First-principles data

Task: estimate the r2SCAN result for LaCrO4F (C2/m).
Answer: volume of the unit cell (Z = 4) 480.8 Å³ and volume per atom 17.17 Å³

Q: What does PBEsol give for Ba$_{2}$TiSnO$_{6}$ (P4/mmm)?
A: The volume of the unit cell (10 atoms) is 133.3 Å³ and the volume per atom is 13.33 Å³.

Task: estimate the r2SCAN result for CsNi$_{2}$Sb$_{2}$ (C2/m).
Answer: volume of the unit cell 275.3 Å³ and number of atoms in the cell 10

Q: What does r2SCAN give for La4MgAl2 (R-3m)?
A: The volume of the unit cell (hexagonal axes) is 651.0 Å³ and the number of atoms in the cell is 21.

Task: estimate the r2SCAN result for CaPdO3 (P6322).
Answer: volume of the unit cell (10 atoms) 135.3 Å³ and volume per atom 13.53 Å³

Q: What does rev-vdW-DF2 give for carbon dioxide (R$\bar{3}$c)?
A: The volume of the unit cell (hexagonal axes) is 1022 Å³, the number of formula units Z is 24 and the volume per atom is 14.20 Å³.

Task: estimate the PBEsol result for Ti$_{4}$TaS$_{5}$ (P$\bar{6}$m2).
Answer: volume of the unit cell 144.0 Å³ and number of formula units Z 1

Task: estimate the r2SCAN result for BaZnAl$_{4}$Si$_{2}$ (R3m).
Answer: volume of the unit cell (hexagonal axes) 535.4 Å³ and number of formula units Z 3

Q: What does MACE-MPA-0 (machine-learned potential) give for CaZnO2 (I41/amd)?
A: The volume of the unit cell is 195.4 Å³ and the number of formula units Z is 4.

Task: estimate the LDA result for cubic tungsten carbide.
Answer: volume of the unit cell (8 atoms) 80.39 Å³ and volume per atom 10.05 Å³

Q: What does PBEsol give for ReFe$_{2}$Al (F$\bar{4}$3m)?
A: The volume of the unit cell is 195.5 Å³ and the number of formula units Z is 4.

Q: What does HSEsol+SOC give for Ba2Mn2FeCoP4 (C222)?
A: The volume of the unit cell is 343.0 Å³, the number of atoms in the cell is 20 and the volume per atom is 17.15 Å³.

Q: What does MACE-MPA-0 (machine-learned potential) give for AlInGa2O6 (P-3m1)?
A: The volume of the unit cell is 110.2 Å³, the number of atoms in the cell is 10 and the volume per atom is 11.02 Å³.

Task: estimate the WC result for cubic titanium carbide.
Answer: volume of the unit cell 79.54 Å³ and number of atoms in the cell 8

Task: estimate the r2SCAN result for Ba$_{4}$RhO$_{6}$ (I4/mmm).
Answer: volume of the unit cell 385.2 Å³ and number of formula units Z 2

Q: What does r2SCAN give for GaTi8N4 (I4/m)?
A: The volume of the unit cell is 324.7 Å³, the number of formula units Z is 2 and the volume per atom is 12.49 Å³.

Task: estimate the PBEsol result for ordered Ga$_{0.5}$Al$_{0.5}$P (P3m1).
Answer: volume of the unit cell (4 atoms) 81.17 Å³

Q: What does PET-OMat-S (machine-learned potential) give for Co$_{2}$Pt$_{4}$AuCu (P4mm)?
A: The volume of the unit cell is 115.1 Å³ and the number of atoms in the cell is 8.

Q: What does r2SCAN give for Ba$_{3}$SrAu$_{4}$ (Im$\bar{3}$m)?
A: The volume of the unit cell is 491.8 Å³ and the number of formula units Z is 2.

Q: What does PET-MAD-S 1.6+D3(BJ) (machine-learned potential) give for SrCuTeF (P4/nmm)?
A: The volume of the unit cell (Z = 2) is 162.3 Å³ and the volume per atom is 20.28 Å³.

Q: What does MACE-MPA-0 (machine-learned potential) give for WCo$_{3}$ (Pmmm)?
A: The volume of the unit cell (4 atoms) is 47.64 Å³.

Q: What does rev-vdW-DF2 give for Bi2OS2 (P4/nmm)?
A: The volume of the unit cell (Z = 2) is 220.2 Å³ and the volume per atom is 22.02 Å³.

Q: What does r²SCAN+rVV10 give for GaAlSe$_{3}$ (Cc)?
A: The volume of the unit cell is 495.2 Å³, the number of atoms in the cell is 20 and the volume per atom is 24.76 Å³.

Task: estimate the r²SCAN+D4 result for sodium lutetium sulfide (R$\bar{3}$m).
Answer: volume of the unit cell (hexagonal axes, Z = 3) 256.4 Å³

Q: What does HSE06 give for open-framework silicon (Si24)?
A: The volume of the unit cell (24 atoms) is 519.3 Å³.

Task: estimate the r2SCAN result for Co$_{7}$Pt$_{3}$ (C2/m).
Answer: volume of the unit cell (Z = 2) 248.8 Å³

Q: What does PBEsol give for NiPdO$_{2}$ (R$\bar{3}$m)?
A: The volume of the unit cell (hexagonal axes) is 125.3 Å³, the number of formula units Z is 3 and the volume per atom is 10.44 Å³.

Q: What does HSE06 give for ordered In$_{0.4}$Ga$_{0.4}$Al$_{0.2}$Sb (I$\bar{4}$m2)?
A: The volume of the unit cell (20 atoms) is 627.1 Å³ and the volume per atom is 31.36 Å³.

Q: What does MACE-MPA-0 (machine-learned potential) give for Si$_{4}$CSn$_{3}$ (Pm)?
A: The volume of the unit cell is 178.7 Å³, the number of atoms in the cell is 8 and the volume per atom is 22.33 Å³.

Q: What does HSE06 give for CuPd3Au2Sn8 (Pm)?
A: The volume of the unit cell is 304.8 Å³ and the number of atoms in the cell is 14.

Task: estimate the r2SCAN result for Ta4Sb (P4/nmm).
Answer: volume of the unit cell 200.5 Å³, number of formula units Z 2 and volume per atom 20.05 Å³

Task: estimate the SevenNet-l3i5 (machine-learned potential) result for Y2TiCoO6 (Fm-3m).
Answer: volume of the unit cell (40 atoms) 445.4 Å³